Calculated properties

Ca3BaSi2O8 (space group P2_1/m) / DFT (r2SCAN) / total magnetic moment 0.00 μB per formula unit
Au4V (space group C2/m) / WC / magnetic moment 0.00 μB per formula unit
Ca3Fe2Si3O12 (space group Ia-3d) / optB88-vdW (remark: in its own antiferromagnetic order) / total magnetic moment 0.00 μB/formula unit
TlI (space group I-43m) / DFT (r2SCAN) / magnetic moment per formula unit 0.00 μB
RbMg3MnF9 (space group P-6c2) / PBE+U (remark: another spin order may be lower) / total magnetic moment 5.00 μB per formula unit
Mn4Rh2Cu2N (space group I4/mmm) / DFT (r2SCAN) / total spin moment 0.97 μB/formula unit
CrNaP2S6 (space group P2_1/c) / DFT (r2SCAN) / magnetic moment per formula unit 0.00 μB
TiCo7Ga16 (space group I4/mmm) / DFT (r2SCAN) / net moment 3.33 μB/formula unit
Ti9ScCuN9 (space group P-1) / DFT (r2SCAN) / total spin moment 0.00 μB per formula unit
Ni2TiCoN (space group P4/mmm) / MS0 (remark: another spin order may be lower) / magnetic moment 1.23 μB/formula unit
SnCr4Se8 (space group F-43m) / DFT (r2SCAN) / magnetic moment 11.93 μB/formula unit
cobalt aluminide (space group P-6m2) / DFT-PBE (remark: another spin order may be lower) / magnetic moment 0.61 μB per formula unit
LaMn2AuTe2O12 (space group P-1) / r²SCAN+U / total spin moment 0.00 μB/formula unit
monoclinic Li2ZrO3 (space group C2/c) / r²SCAN0 / total spin moment 0.00 μB/formula unit
AuCo2Y5 (space group I4/mcm) / DFT (r2SCAN) / magnetic moment per formula unit 0.00 μB
ZrTaCo3Ni (space group R3m) / DFT (r2SCAN) (remark: another spin order may be lower) / total spin moment 3.49 μB/formula unit